Computed values

| Formula | Symmetry | System | Theory | Remark | Result |
|---|---|---|---|---|---|
| rhombohedral CsNa2BiBr6 | R3 | -2.4% biaxial strain in the (0001) plane | DFT-r2SCAN | - | strain perpendicular to the (0001) plane 2.248 % |
| monoclinic TiNbCo2Si2 | Cm | - | DFT-HSE06 | - | D(E) averaged from about 0.4 eV below to about 0.4 eV above E_F 0.445 states/eV per atom; mixing enthalpy with respect to R-3m NbCoSi and R-3m TiCoSi 2.186 meV per atom |
| tetragonal Ag2ZnI4 | I-42m | - | r²SCAN+rVV10 | - | in-plane electron effective mass m*_ab 0.26 m0; effective electron mass in the c direction 0.29 m0 |
| tetragonal RhPdPtCu | P4mm | - | DFT-r2SCAN | - | R at λ = 450 nm 65 %; R at λ = 550 nm 70 %; R at λ = 633 nm 73 %; R at λ = 650 nm 73 % |
| Ba2GeTe5 | Cm | - | r²SCAN+rVV10 | - | hole effective mass along the b axis 0.12 m0; m_h* (4° from a) 0.63 m0; hole effective mass at 4° from the normal to the ab plane 4.0 m0 |
| monoclinic Li2MgY3S6 | C2/m | +1.5% shear strain between [001] and [010] | PET-MAD-S 1.6 (machine-learned potential) | - | strain energy 0.476 meV per atom; shear stress τ 0.527 GPa |
| (100)-oriented orthorhombic PdO2 surface | Pnnm | outermost layer O, subsurface Pd | DFT-r2SCAN | - | direction-averaged surface stress (tensile positive) 1.2 N/m |
| hexagonal Ti4InSnC2 | P-6m2 | - | DFT-PBEsol | without LO-TO splitting | highest-frequency Γ mode without LO–TO splitting 639 1/cm |
| cubic Ba2BiTeO6 | Fm-3m | - | DFT-r2SCAN | - | elastic constant C11 242 GPa; elastic constant C12 67.2 GPa; elastic constant C44 43.6 GPa |
| tetragonal Sc2MnZn | P4/mmm | - | DFT-r2SCAN | - | volume per atom 19.0 A^3/atom |
| monoclinic SrSiN2 | P21/c | Al_Si defect | DFT-HSE06 | further charges may be stable | (0/−1) CTL above the VBM 0.32 eV; (0/−1) CTL below the CBM 3.76 eV |
| tetragonal Na2H4InO4Br | P4/nmm | - | DFT (LDA) | - | calculated direct band gap 3.165 eV |
| Nb2AuN | Cmcm | - | DFT-r2SCAN | - | N(E_F) 0.49 per eV per atom |
| hexagonal InTe | P63/mmc | - | r²SCAN+rVV10 and r²SCAN | - | vibrational frequency with the highest IR intensity 144 1/cm; highest infrared intensity among the vibrational modes 170 km/mol; sum of IR intensities 187 km/mol; highest polar LO phonon frequency 167 1/cm |
| triclinic C19H16N2O4 | P1 | - | r²SCAN+rVV10 | - | ratio of bulk modulus to shear modulus 2.15; longitudinal acoustic velocity 4.46 km s⁻¹; v_t 2.39 km s⁻¹; average acoustic velocity 2.67 km s⁻¹; T_Debye 382 K; glass limit of κ_lat 1.2 W/(m K) |
| Sr2OsBiO6 | R-3 | - | DFT-r2SCAN | - | total magnetic moment per atom 0.30 μB per atom |
| orthorhombic Ta5Ge | Cmmm | on the lattice of Ta5Sn | PET-OMAD-S (machine-learned potential) | - | lowest zone-center optical phonon frequency (negative if imaginary) 48.21 1/cm |
| tetragonal Sr2PdPt3Si4 | P-4m2 | - | DFT-r2SCAN | - | plasma frequency ω_p 4.68 eV; Fermi-surface rms average of v_F 6.05 ×10⁵ m/s; ρλ 14.0 ×10⁻¹⁶ Ω m²; lowest Drude plasma frequency 2.90 eV; highest plasma frequency ω_p in any direction 5.35 eV; ρ × λ (best axis) 10.4 ×10⁻¹⁶ Ω m² |
| orthorhombic BiO(IO3) | Pca21 | C_O defect, site 4a at 0.15 0.7 0.23, in equilibrium with the phases into which the crystal would decompose | r²SCAN+rVV10 with HSE06 band edges | further charges may be stable | defect formation energy at the valence band maximum (q = +3) 3.69 eV; defect formation energy at the valence band maximum (q = +2) 4.68 eV; defect formation energy at the valence band maximum (q = +1) 6.84 eV; defect formation energy at the valence band maximum (q = 0) 9.69 eV; defect formation energy at the valence band maximum (q = -1) 11.10 eV; defect formation energy at the valence band maximum (q = -2) 13.28 eV |
| P63/mmc AgCoO2(0001) on P63/mmc WSe2(0001) | - | - | r²SCAN+rVV10 with HSE06 band edges | - | valence band step from WSe2 to AgCoO2 -0.140 eV; conduction band step from WSe2 to AgCoO2 1.24 eV |
| Tm2GeAt2 | P-3m1 | - | r²SCAN+rVV10 shifted to the HSE06 gap | 4f levels left out | calculated absorption threshold measured from the band-gap energy 0.60 eV; photon energy hν at the 10 per micron onset of direct absorption 1.14 eV; 589 nm absorption coefficient due to k-conserving transitions 25 per μm; η_max of an ideal 0.5 μm thick solar cell (direct transitions only) 9.3 % |
| lüneburgite (Mg3[BPO4(OH)3]2·6H2O) | - | holes | HSE06 + spin-orbit coupling | The holes are so heavy that they may hop rather than move in bands, which the calculation assumes | maximum power factor divided by relaxation time at 300 K 4.0 ×10¹⁰ W/(m K² s); maximum power factor divided by relaxation time at 600 K 3.8 ×10¹⁰ W/(m K² s); maximum power factor divided by relaxation time at 900 K 3.8 ×10¹⁰ W/(m K² s) |
| orthorhombic RhTe2 | Pnma | - | r²SCAN, from the Fermi surface | - | average plasma frequency 2.15 eV |
| rhombohedral Y8BTe4S3 | R-3m | - | r²SCAN+rVV10 | - | Bader partial charge averaged over Y sites 1.69 e; Bader partial charge averaged over B sites -2.58 e; Bader partial charge averaged over Te sites -1.42 e; Bader partial charge averaged over S sites -1.74 e |